| Formula | Space group | Functional | Remark | Result | expt. |
|---|---|---|---|---|---|
| non-crystalline Al0.41B0.32Si0.2Zn0.07O1.565 | - | r2SCAN+rVV10 | a learned potential made the glass | longitudinal speed of sound 6.33 km/s; transverse speed of sound 3.60 km/s | - |
| non-crystalline SiAlBSrOxNy (Si:Al:B:Sr = 58:15:14:13, O:N = 42:58) | - | r2SCAN+rVV10 | a learned potential made the glass | longitudinal speed of sound 7.56 km/s; transverse speed of sound 4.24 km/s | - |
| non-crystalline Si0.76B0.24O1.88 | - | r2SCAN+rVV10 | a learned potential made the glass | longitudinal speed of sound 5.63 km/s; transverse speed of sound 3.34 km/s | - |
| YB6 | Pm-3m | r2SCAN+rVV10 | - | longitudinal speed of sound 8.90 km/s; transverse speed of sound 4.81 km/s; Debye temperature 683 K | Debye temperature = 922 K |
| CaMn2O4 marokite | - | revPBE+D3 | - | longitudinal speed of sound 6.55 km/s; transverse speed of sound 3.84 km/s; Debye temperature 567 K | - |
| amorphous B44Si39Ca17 oxide | - | r2SCAN+rVV10 | a learned potential made the glass | longitudinal speed of sound 5.21 km/s; transverse speed of sound 2.93 km/s | - |
| hexagonal close-packed Ru | - | PBEsol | - | longitudinal speed of sound 7.11 km/s; transverse speed of sound 4.14 km/s; Debye temperature 577 K | longitudinal speed of sound = 6530 m/s (hcp, 293 K), transverse speed of sound = 3740 m/s, or 3.74 km/s (hcp), Debye temperature = 580 K (A3) |
| amorphous Si61Al15Zr13B11 oxynitride with 45% N | - | r2SCAN+rVV10 | a learned potential made the glass | longitudinal speed of sound 7.43 km/s; transverse speed of sound 4.16 km/s | - |